r²SCAN predicts that ZrIrP (P-62m) has a site-resolved magnetic moment (Ir) of 0.07 μB. r²SCAN predicts that Ag3PdBr2Cl6 (C2/m) has a site-resolved magnetic moment (Br) of 0.06 μB.